When a Li monovacancy in LiBeN in P2_1/c (growth conditions giving the lowest defect formation energy) is calculated with r2SCAN with HSE06 band edges (remark: further charges may be stable), the energy of formation for net charge 0 with the electron chemical potential at the VBM is 2.58 eV and the energy of formation for net charge -1 with the electron chemical potential at the VBM is 3.38 eV.